{"formula": "Sn2SiC", "sg": "R3m, rhombohedral", "xc": "rVV10", "volume of the conventional unit cell (hexagonal axes) [Å³]": 256.6, "number of atoms in the cell": 12}
{"formula": "Ba3SrPt4Ni4", "sg": "Pmm2", "xc": "MACE-MPA-0 (machine-learned potential)", "volume of the conventional unit cell [Å³]": 241.2, "number of atoms in the cell": 12, "volume per atom [Å³]": 20.10}
{"formula": "SrYAgTe3", "sg": "Pnma, orthorhombic", "xc": "r2SCAN+rVV10", "volume of the conventional unit cell (Z = 4) [Å³]": 745.2}
{"formula": "MgAu2Zn", "sg": "Immm", "xc": "HSE06", "volume of the conventional unit cell [Å³]": 133.5, "number of formula units Z": 2, "volume per atom [Å³]": 16.69}
{"formula": "cubic perovskite BaZrO3", "xc": "r2SCAN+rVV10", "volume of the conventional unit cell [Å³]": 73.75, "number of formula units Z": 1, "volume per atom [Å³]": 14.75}
{"formula": "stannite CuZn2InS4", "sg": "I-42m, tetragonal", "xc": "HSE06", "volume of the conventional unit cell [Å³]": 331.7, "number of atoms in the cell": 16}
{"formula": "Ag4SO4", "sg": "I-42m, tetragonal", "xc": "r²SCAN", "volume of the conventional unit cell (Z = 2) [Å³]": 277.7, "volume per atom [Å³]": 15.43}
{"formula": "NaSeCN", "sg": "R3m, rhombohedral", "xc": "r²SCAN", "volume of the conventional unit cell (hexagonal axes, 12 atoms) [Å³]": 260.5}
{"formula": "NiPtIn3", "sg": "P2/m, monoclinic", "xc": "r²SCAN", "volume of the conventional unit cell [Å³]": 190.8, "number of atoms in the cell": 10}
{"formula": "CuV2O6", "sg": "Amm2, orthorhombic", "xc": "OFR2", "volume of the conventional unit cell (18 atoms) [Å³]": 255.7}
{"formula": "Y5ScN6", "sg": "C2/m, monoclinic", "xc": "r²SCAN", "volume of the conventional unit cell (Z = 2) [Å³]": 339.2, "volume per atom [Å³]": 14.13}
{"formula": "Ti", "sg": "P6/mmm", "xc": "TPSS", "volume of the conventional unit cell (3 atoms) [Å³]": 50.02}
{"formula": "NaMgScF6", "sg": "P-31c, trigonal", "xc": "r²SCAN", "volume of the conventional unit cell (18 atoms) [Å³]": 234.4}
{"formula": "In3P2As", "sg": "Imm2, orthorhombic", "xc": "PET-OMat-S (machine-learned potential)", "volume of the conventional unit cell [Å³]": 329.6, "number of formula units Z": 2, "volume per atom [Å³]": 27.47}
{"formula": "HfSnN2", "sg": "R3m, rhombohedral", "xc": "r2SCAN+rVV10", "volume of the conventional unit cell (hexagonal axes) [Å³]": 185.2, "number of atoms in the cell": 12, "volume per atom [Å³]": 15.43}
{"formula": "Mn3Fe2", "sg": "P4/mmm, tetragonal", "xc": "MEAM (force field)", "volume of the conventional unit cell (Z = 2) [Å³]": 121.0, "volume per atom [Å³]": 12.10}